Calculated properties

At the r²SCAN level, Fe3CoAs8 in P2/m shows an energy above the convex hull of 6 meV atom⁻¹, a cohesive energy (E_coh) of 3.65 eV atom⁻¹, a density of states at the Fermi level of 0.12 per eV per atom, an unrenormalized Sommerfeld coefficient γ_0 of 3.5 mJ/(mol K²) and a mass per unit volume of 7.48 g/cm3.